First-principles data

Q: What does r2SCAN+U+rVV10 give for MnZrBr6 [P-31c]?
A: The magnetic moment is 0.00 μB/formula unit.